r2SCAN+rVV10 gives CaSr5Te6 [C2/m] (calculated at 300 K) a median free path (heat carriers) of 32 nm, a median speed (heat carriers) of 1.8 km/s and a median lifetime (heat carriers) of 17 ps.